[PET-OMat-S (machine-learned potential)] Co2MnGe in Fm-3m: lowest Γ-point phonon frequency excluding acoustic modes (imaginary reported as negative) = 213.8 cm⁻¹